According to r²SCAN+rVV10, amorphous Si57B43 oxynitride with 17% N (remark: a learned potential made the glass) has a vibrational entropy at 300 K of 1.52 k_B per atom and a zero-point energy of 117 meV/atom.

According to r²SCAN+rVV10, non-crystalline Sn0.44In0.36W0.2O2.02 (remark: a learned potential made the glass) has a vibrational entropy at 300 K of 2.51 k_B per atom and a zero-point energy of 68.3 meV/atom.

According to r²SCAN+rVV10, non-crystalline C–H (51 at.% C and 49 at.% H, ρ = 2.213 g/cm³) (remark: a learned potential made the glass; the glass is under strong stress) has a vibrational entropy at 300 K of 0.428 k_B per atom and a zero-point energy of 253 meV/atom.

At the r²SCAN+rVV10 level, non-crystalline Zr0.77Y0.23O1.885 (remark: a learned potential made the glass) shows a vibrational entropy at 300 K of 2.33 k_B per atom and a zero-point energy of 66.2 meV/atom.

At the r²SCAN+rVV10 level, amorphous Sn63Ga27W10 oxide (remark: a learned potential made the glass) shows a vibrational entropy at 300 K of 2.33 k_B per atom and a zero-point energy of 70.6 meV/atom.

At the r²SCAN+rVV10 level, amorphous In66Sn20Mg14 oxide (remark: a learned potential made the glass) shows a vibrational entropy at 300 K of 2.55 k_B per atom and a zero-point energy of 63.1 meV/atom.

At the r²SCAN level, a-Co0.86Zr0.14 (remark: a learned potential made the glass; some cells are partly ordered) shows a vibrational entropy at 300 K of 3.78 k_B per atom and a zero-point energy of 34.0 meV/atom.

According to r²SCAN, a-Co0.87Zr0.13 (remark: a learned potential made the glass; some cells are partly ordered) has a vibrational entropy at 300 K of 3.78 k_B per atom and a zero-point energy of 34.1 meV/atom.

At the r²SCAN+rVV10 level, non-crystalline silicon-hydrogen (70 at.% Si and 30 at.% H, ρ = 1.919 g/cm³) (remark: a learned potential made the glass) shows a vibrational entropy at 300 K of 2.02 k_B per atom and a zero-point energy of 103 meV/atom.

According to r²SCAN+rVV10, non-crystalline Ti0.61Ta0.28Nb0.06Ba0.05O2.12 (remark: a learned potential made the glass) has a vibrational entropy at 300 K of 2.25 k_B per atom and a zero-point energy of 72.8 meV/atom.

According to r²SCAN+rVV10, amorphous Si21Ge12Te38Se29 (remark: a learned potential made the glass) has a vibrational entropy at 300 K of 4.85 k_B per atom and a zero-point energy of 31.0 meV/atom.

At the r²SCAN+rVV10 level, non-crystalline Nb0.78Si0.15Ti0.07O2.39 (remark: a learned potential made the glass; the cells have voids) shows a vibrational entropy at 300 K of 2.27 k_B per atom and a zero-point energy of 76.1 meV/atom.